Simulation summary

DFT-HSE06 run on CuYIn in P6_3/mmc, no. 194 finished: calculated band gap = 0.00 eV
DFT-HSE06 run on HfZrO4 in I-4m2 finished: calculated band gap = 5.71 eV